DFT results

| Crystal | Symmetry | Case | Theory | Surface ionization energy [eV] |
|---|---|---|---|---|
| hexagonal Ba3BO3P(0001) surface | P6_3/mmc, hexagonal | half a layer of P termination above Ba, from the bulk band edges | HSE06 hybrid DFT | 4.59 |
| fluorite-type BaCl2(3 3 1) surface | - | Cl termination above Ba, from the bulk band edges | HSE06 hybrid DFT | 7.63 |
| Bi2O2Te | I4/mmm | (001) surface, ending in half a plane of Te over Bi, from the bulk band edges | HSE06 hybrid DFT | 5.00 |
| orthorhombic SnCdAg2Se2S2(1 0 1) surface | Fmm2, orthorhombic | S termination above CdSn, from the bulk band edges | r2SCAN+rVV10 | 6.91 |